Calculated properties

PBE+D3(BJ) gives Ga4SSe3 (space group P3m1) a unit-cell volume of 191.7 Å³ and a number of formula units Z of 1.
r2SCAN meta-GGA gives CaCu2O4 (space group I41/a) a cell volume (Z = 4) of 306.0 Å³.